First-principles data

We ran PET-OMat-S (machine-learned potential) on Cs<sub>2</sub>LiIrBr<sub>6</sub> (P-3m1) and found that its volume of the unit cell (10 atoms) is 340.6 Å³.
When KBiTi<sub>2</sub>O<sub>6</sub> (P4mm) is calculated with r2SCAN, the volume of the unit cell is 127.3 Å³ and the number of formula units Z is 1.
When Sr<sub>3</sub>Ag<sub>2</sub>Sn<sub>3</sub> (Cmcm) is calculated with r2SCAN+rVV10, the cell volume V (Z = 4) is 917.4 Å³.
When Au2AgSb (Amm2) is calculated with PBEsol, the unit cell volume is 303.1 Å³, the number of formula units Z is 4 and the volume per atom is 18.94 Å³.